Formula	Theory	Remark	AF thermal conductivity at 100 K [W m-1 K-1]	AF thermal conductivity at 150 K [W m-1 K-1]	AF thermal conductivity at 200 K [W m-1 K-1]	AF thermal conductivity at 250 K [W m-1 K-1]	AF thermal conductivity at 400 K [W m-1 K-1]	AF thermal conductivity at 500 K [W m-1 K-1]
non-crystalline GeSbTe (atomic ratio Ge:Sb:Te = 25:38:37)	r2SCAN+rVV10	a learned potential made the glass; this method failed its lab check; its conductivities tend to be low	0.148	0.154	0.156	0.157	0.158	0.159